LDA predicts that TiHf3SSe7 (P3m1) has a volume of the unit cell (12 atoms) of 264.5 Å³.
r²SCAN predicts that CsRb2Na3P2 (R-3m) has a conventional cell volume (hexagonal axes) of 870.1 Å³ and a number of formula units Z of 3.
PBE+D3(BJ) predicts that ZrSnS2Se2 (P2/m) has a unit cell volume of 143.4 Å³, a number of atoms in the cell of 6 and a volume per atom of 23.91 Å³.
r²SCAN+U gives rhombohedral manganese iron scandium oxide MnFeSc2O6 (R3m) a unit cell volume (hexagonal axes, Z = 3) of 336.0 Å³.
r²SCAN predicts that tetragonal KN3 (potassium azide) (P4/mmm) has a volume of the unit cell (Z = 1) of 68.54 Å³ and a volume per atom of 17.13 Å³.
GGA-PBEsol gives orthorhombic Ta-Ni-Pt compound Ta6NiPt3 (Amm2) a cell volume of 324.8 Å³, a number of atoms in the cell of 20 and a volume per atom of 16.24 Å³.
GGA-PBEsol gives orthorhombic Mg-Ag-Zn compound MgAgZn2 (Cmmm) a cell volume V of 128.5 Å³ and a number of atoms in the cell of 8.
r²SCAN predicts that rhombohedral ordered Sc0.75In0.25N (R-3m) has a unit cell volume (hexagonal axes) of 282.7 Å³ and a number of atoms in the cell of 24.
r²SCAN gives tetragonal Ce-Ni-Au-Sn compound Ce2Ni3AuSn4 (P-4m2) a unit-cell volume (10 atoms) of 208.2 Å³ and a volume per atom of 20.82 Å³.
PBE+D3(BJ) gives hexagonal InB5N6 (P-6m2) a volume of the unit cell of 135.1 Å³ and a number of atoms in the cell of 12.
WC predicts that trigonal niobium tantalum carbide NbTaC (P3m1) has a conventional cell volume (3 atoms) of 41.27 Å³.
r²SCAN predicts that Y2(AsO4)(PO4) (I-4m2) has a volume of the unit cell (24 atoms) of 301.2 Å³.